Simulation summary

Pt7CaSb2P2 in I4/mmm, tetragonal
functional: r²SCAN
absorption of a small sphere in water (400 to 700 nm): 13 μm²/μm³
absorption of a small sphere in water (700 to 1350 nm): 4.3 μm²/μm³

TaNb6Sb (tantalum niobium antimonide) in Pm-3, cubic
functional: r²SCAN
absorption of a small sphere in water (400 to 700 nm): 12 μm²/μm³
absorption of a small sphere in water (700 to 1350 nm): 3.1 μm²/μm³

YCo2As2 (yttrium cobalt arsenide) in I4/mmm, tetragonal
functional: r²SCAN
absorption of a small sphere in water (400 to 700 nm): 17 μm²/μm³
absorption of a small sphere in water (700 to 1350 nm): 5.9 μm²/μm³

Cu2SrOSe in Cmcm, orthorhombic
functional: r²SCAN
absorption of a small sphere in water (400 to 700 nm): 8.0 μm²/μm³
absorption of a small sphere in water (700 to 1350 nm): 2.5 μm²/μm³

Ca3Mg4Zn4 in Immm
functional: r²SCAN
absorption of a small sphere in water (400 to 700 nm): 21 μm²/μm³
absorption of a small sphere in water (700 to 1350 nm): 4.2 μm²/μm³

Sc7Ir2Te2 in Imm2
functional: r²SCAN
absorption of a small sphere in water (400 to 700 nm): 15 μm²/μm³
absorption of a small sphere in water (700 to 1350 nm): 6.6 μm²/μm³

La6Ge2SeS3 in C2/m, monoclinic
functional: r2SCAN+rVV10
absorption of a small sphere in water (400 to 700 nm): 17 μm²/μm³
absorption of a small sphere in water (700 to 1350 nm): 11 μm²/μm³

La-Ag-In compound LaAgIn6 in Cmmm, orthorhombic
functional: r²SCAN
absorption of a small sphere in water (400 to 700 nm): 12 μm²/μm³
absorption of a small sphere in water (700 to 1350 nm): 2.4 μm²/μm³

Ca-Ir-Zn-Ga compound CaIrZnGa in C2/m, monoclinic
functional: r²SCAN
absorption of a small sphere in water (400 to 700 nm): 17 μm²/μm³
absorption of a small sphere in water (700 to 1350 nm): 5.7 μm²/μm³

BaAgIn2Ge in Imm2
functional: r²SCAN
absorption of a small sphere in water (400 to 700 nm): 14 μm²/μm³
absorption of a small sphere in water (700 to 1350 nm): 6.2 μm²/μm³

HfNi5Ge (hafnium nickel germanide) in P4/mmm, tetragonal
functional: r²SCAN
absorption of a small sphere in water (400 to 700 nm): 12 μm²/μm³
absorption of a small sphere in water (700 to 1350 nm): 2.4 μm²/μm³

Ba-Cu-Zn compound Ba3Cu4Zn2 in C2/m, monoclinic
functional: r²SCAN
absorption of a small sphere in water (400 to 700 nm): 29 μm²/μm³
absorption of a small sphere in water (700 to 1350 nm): 5.6 μm²/μm³

BaRhIrZn in R3m
functional: r²SCAN
absorption of a small sphere in water (400 to 700 nm): 16 μm²/μm³
absorption of a small sphere in water (700 to 1350 nm): 5.1 μm²/μm³

Mg-Ru-Au compound Mg8RuAu2 in Immm, orthorhombic
functional: r²SCAN
absorption of a small sphere in water (400 to 700 nm): 16 μm²/μm³
absorption of a small sphere in water (700 to 1350 nm): 4.7 μm²/μm³

Mg-Ni-Zn compound MgNiZn11 in C2/m, monoclinic
functional: r²SCAN
absorption of a small sphere in water (400 to 700 nm): 9.2 μm²/μm³
absorption of a small sphere in water (700 to 1350 nm): 2.6 μm²/μm³

Er-Al compound ErAl in Pbcm, orthorhombic
functional: r²SCAN
absorption of a small sphere in water (400 to 700 nm): 17 μm²/μm³
absorption of a small sphere in water (700 to 1350 nm): 4.6 μm²/μm³

NiAl in C2/m
functional: r²SCAN
absorption of a small sphere in water (400 to 700 nm): 23 μm²/μm³
absorption of a small sphere in water (700 to 1350 nm): 6.0 μm²/μm³

Ag-Ga-Al compound AgGa4Al5 in C2/m, monoclinic
functional: r²SCAN
absorption of a small sphere in water (400 to 700 nm): 2.8 μm²/μm³
absorption of a small sphere in water (700 to 1350 nm): 0.72 μm²/μm³

Ti-Ta-Co compound TiTaCo2 in Fm-3m, cubic
functional: r²SCAN
absorption of a small sphere in water (400 to 700 nm): 8.9 μm²/μm³
absorption of a small sphere in water (700 to 1350 nm): 6.3 μm²/μm³

CaAu2Ge in Cmcm
functional: r²SCAN
absorption of a small sphere in water (400 to 700 nm): 13 μm²/μm³
absorption of a small sphere in water (700 to 1350 nm): 6.3 μm²/μm³

Ta2PdS5 (tantalum palladium sulfide) in Cmcm, orthorhombic
functional: r2SCAN+rVV10
absorption of a small sphere in water (400 to 700 nm): 9.3 μm²/μm³
absorption of a small sphere in water (700 to 1350 nm): 3.4 μm²/μm³

NaCl-type thorium monosulphide
functional: r²SCAN
absorption of a small sphere in water (400 to 700 nm): 45 μm²/μm³
absorption of a small sphere in water (700 to 1350 nm): 2.7 μm²/μm³

Y2Al3Ge (yttrium aluminum germanide) in Pmm2, orthorhombic
functional: r²SCAN
absorption of a small sphere in water (400 to 700 nm): 14 μm²/μm³
absorption of a small sphere in water (700 to 1350 nm): 3.8 μm²/μm³

Pd-Pt-Zn compound PdPt3Zn in P2_1/m, monoclinic
functional: r²SCAN
absorption of a small sphere in water (400 to 700 nm): 16 μm²/μm³
absorption of a small sphere in water (700 to 1350 nm): 3.4 μm²/μm³